Simulation summary

When L12 Ru3Nb is calculated with DFT (PBE), the unit-cell volume is 59.04 Å³ and the number of atoms in the cell is 4.

When AlV (P4/mmm) is calculated with DFT (PBE), the unit-cell volume (Z = 1) is 28.56 Å³ and the volume per atom is 14.28 Å³.

We ran r2SCAN meta-GGA on Pd2V3Ti3 (Pmm2) and found that its unit-cell volume is 119.0 Å³ and its number of formula units Z is 1.

We ran r2SCAN+rVV10 on C18H12FeN5O3 (P21) and found that its unit-cell volume (Z = 2) is 761.3 Å³.